DFT results

Crystal; Symmetry; Functional; Result
LaP; P63/mmc; r2SCAN; "modulus of rigidity 44 GPa; Young's modulus 111 GPa"
Cu4Al; P213; r2SCAN; "modulus of rigidity 55 GPa; Young's modulus 148 GPa"
YPtGa6; P4/mmm; r2SCAN; "modulus of rigidity 22.5 GPa; Young's modulus 62.5 GPa; Poisson's ratio (μ) 0.39; theoretical density 7.93 g/cm3; hydrostatic bulk modulus 94.0 GPa; A_U 0.43"
Zr6AlAs2; P-62m; r2SCAN; "modulus of rigidity 67.0 GPa; Young's modulus 170 GPa; Poisson's ratio (μ) 0.27; theoretical density 6.56 g/cm3; hydrostatic bulk modulus 123 GPa; A_U 0.13"